When clinopyroxene MgGeO₃ is calculated with HSE06 hybrid DFT, the magnetic moment is 0.00 μB/formula unit.
When tetragonal Ir₄La₂LiGe₃ (space group P4̄m2, No. 115) is calculated with r2SCAN meta-GGA, the total magnetic moment is 0.00 μB per formula unit.
We ran HSE06+D3 on KH (space group Pm-3m) and found that its net magnetic moment is 0.00 μB per formula unit.
We ran RPBE on orthorhombic MoI₂ (space group Cmce, No. 64) (remark: it relaxed far from the starting structure) and found that its net moment per formula unit is 0.00 μB.
When Mn3Fe2Pt3Ni4 (space group Pm) is calculated with r2SCAN meta-GGA (remark: not the ground state), the magnetic moment is 20.45 μB per formula unit.
We ran r2SCAN meta-GGA on tetragonal Co₂CdMgTe₄ (space group I4̄m2, No. 119) (remark: another spin order may be lower) and found that its total magnetic moment is 2.05 μB/formula unit.
We ran r2SCANh on rhombohedral Cd₁₆Bi₈Sb₇PO₄₈ (space group R3, No. 146) and found that its total magnetic moment per formula unit is 0.00 μB.
When Hf5TaC6 (space group C2/m) is calculated with r2SCAN meta-GGA, the magnetic moment per formula unit is 0.00 μB.